First-principles data

formula  space group  theory  remark  result
Ta2Se3S  P-6m2  r2SCAN+rVV10  -  energy above hull (E_hull) 10 meV atom⁻¹; E_coh per atom 5.64 eV per atom; density of states at the Fermi energy 0.43 per eV per atom; γ_band 6.06 mJ/(mol K²); density 8.05 g cm⁻³; formation energy with SOC -0.995 eV per atom
amorphous Si₀.₅₁Sr₀.₃Zr₀.₁₉O₁.₂₅₈N₀.₂₉₅  -  r2SCAN+rVV10  a learned potential made the glass  vibrational entropy at 300 K 2.15 k_B per atom; zero-point energy (ZPE) 84.3 meV atom⁻¹
Ca₂Au₅Ga₂  P4/mmm  DFT (r2SCAN)  -  energy above hull (E_hull) 60 meV atom⁻¹; E_coh per atom 3.58 eV per atom; density of states at the Fermi energy 0.32 per eV per atom; γ_band 6.75 mJ/(mol K²); density 11.08 g cm⁻³; formation energy with SOC -0.589 eV per atom
Dy₅Ir₄Si₁₀  P4/mbm  DFT (r2SCAN)  4f levels left out  energy above hull (E_hull) 30 meV atom⁻¹; density of states at the Fermi energy 0.35 per eV per atom; γ_band 15.6 mJ/(mol K²); density 9.17 g cm⁻³; formation energy with SOC -0.949 eV per atom
C14 Nb₂Ni₃Si  -  DFT (r2SCAN)  -  energy above hull (E_hull) 9 meV atom⁻¹; E_coh per atom 5.75 eV per atom; density of states at the Fermi energy 0.59 per eV per atom; γ_band 8.34 mJ/(mol K²); density 8.35 g cm⁻³
CaAu₉Al₂  I4₁/amd  DFT (r2SCAN)  -  energy above hull (E_hull) 40 meV atom⁻¹; E_coh per atom 3.70 eV per atom; density of states at the Fermi energy 0.32 per eV per atom; γ_band 9.1 mJ/(mol K²); density 13.91 g cm⁻³; formation energy with SOC -0.370 eV per atom
CuGeAsTe  R3m  r2SCAN+rVV10, quasi-harmonic to first order, at constant pressure, with the electrons' part, if any  -  constant-pressure heat capacity C_p at 300 K computed with the r2SCAN functional 96.4 J/(mol K)
Sc2SbTe  P4/mmm  DFT-PBEsol  -  298.15 K entropy 147.08 J/(mol K)